Simulation summary

niobium molybdenum germanide Nb6Mo5Ge [Immm] / r2SCAN / unit cell volume (Z = 2) 400.3 Å³
Sn4SiGe5 [Cm] / r2SCAN+rVV10 / cell volume 534.8 Å³ / number of formula units Z 2
gallium aluminum indium oxide GaAlIn2O6 [Pm] / MACE-MPA-0 (machine-learned potential) / volume of the unit cell 122.0 Å³ / number of atoms in the cell 10
barium silver antimonide BaAg4Sb2 [R-3m] / OFR2 / unit cell volume (hexagonal axes) 502.8 Å³ / number of atoms in the cell 21 / volume per atom 23.94 Å³
MnBO3 [R-3c] / PBEsol / unit-cell volume (hexagonal axes) 265.7 Å³ / number of atoms in the cell 30
intermetallic Co3Cd3In4 [R-3m] / r2SCAN / cell volume (hexagonal axes) 1225 Å³ / number of formula units Z 6
La4NiPt3Sn2 [Cm] / r2SCAN / conventional cell volume (20 atoms) 493.6 Å³
erbium osmium silicide ErOs2Si2 [I4/mmm] / r2SCAN / cell volume (Z = 2) 164.4 Å³ / volume per atom 16.44 Å³
intermetallic CaMgIn6 [P4/mmm] / r2SCAN / volume of the unit cell 200.0 Å³ / number of atoms in the cell 8 / volume per atom 25.00 Å³
intermetallic ScTi6V [P-6m2] / LDA / unit cell volume 129.9 Å³ / number of atoms in the cell 8
HfGeTa2O8 [Pmm2] / rVV10 / cell volume V (12 atoms) 143.0 Å³
potassium calcium plutonium chloride KCaPuCl6 [P-31c] / r2SCAN+rVV10 / cell volume 562.0 Å³ / number of formula units Z 2 / volume per atom 31.22 Å³
intermetallic SrNiPbSn3 [Cmcm] / PBE / cell volume V 623.8 Å³ / number of atoms in the cell 24
A15 Cr3Ru / r2SCAN / volume of the conventional unit cell 96.85 Å³ / number of formula units Z 2
RhScAl2S6 [R-3] / PET-OMat-S (machine-learned potential) / unit cell volume (hexagonal axes) 566.7 Å³ / number of formula units Z 3
lanthanum protactinium oxide LaPaO4 [I41/amd] / HSE06 / unit cell volume 331.9 Å³ / number of formula units Z 4
Be4AsPI2 [I-42m] / r2SCAN+rVV10 / cell volume V (16 atoms) 319.8 Å³ / volume per atom 19.99 Å³
TiO2 [Pna21] / HSE06 / volume of the unit cell 287.0 Å³ / number of formula units Z 4 / volume per atom 23.91 Å³
intermetallic Ti3Co2In3 [P-62m] / r2SCAN / conventional cell volume (8 atoms) 133.2 Å³
InBi3Sb4O12 [P1] / r2SCAN / conventional cell volume 347.4 Å³ / number of formula units Z 1
CuSbSn [F-43m] / PET-OMAD-S (machine-learned potential) / unit cell volume 270.0 Å³ / number of formula units Z 4
defect chalcopyrite ZnIn2Te4 / PET-OMAD-S (machine-learned potential) / cell volume V (14 atoms) 457.2 Å³ / volume per atom 32.65 Å³
Zr3TiO6Te2 [Pm] / PBE / unit cell volume (12 atoms) 207.3 Å³
intermetallic Ir2PdGa3 [P4/mmm] / HSE06 / cell volume (6 atoms) 84.51 Å³ / volume per atom 14.09 Å³